MnTe2 in Pnnm | DFT-r2SCAN (remark: another defect is cheaper) | lowest formation energy of an A_B + B_A antisite defect pair 2.64 eV
FeSb2Sc6 in P-62m | DFT-r2SCAN | lowest formation energy of an A_B + B_A antisite defect pair 1.40 eV
InRbTe2 in I4/mcm | DFT-r2SCAN | lowest formation energy of an A_B + B_A antisite defect pair 3.04 eV
CaO3Po in R-3, elements: metals | DFT-r2SCAN | lowest formation energy of an A_B + B_A antisite defect pair 0.16 eV
CuTe3Y4 in Cmmm | r2SCAN+rVV10 | lowest formation energy of an A_B + B_A antisite defect pair -0.03 eV
B4Co19Si8 in C2 | DFT-r2SCAN | lowest formation energy of an A_B + B_A antisite defect pair 1.22 eV
GePt7 in Fm-3m | DFT-r2SCAN | lowest formation energy of an A_B + B_A antisite defect pair 0.57 eV
BiKO2 in C2/c | DFT-r2SCAN | lowest formation energy of an A_B + B_A antisite defect pair 1.20 eV
Fe2Ni3 in P4/mmm, elements: metals | DFT-r2SCAN | lowest formation energy of an A_B + B_A antisite defect pair 0.17 eV
Cu2PbTe3 in Imm2 | r2SCAN+rVV10 | lowest formation energy of an A_B + B_A antisite defect pair 0.32 eV
Al2Mn3Te6 in P-31c, elements: metals | DFT-r2SCAN | lowest formation energy of an A_B + B_A antisite defect pair 0.32 eV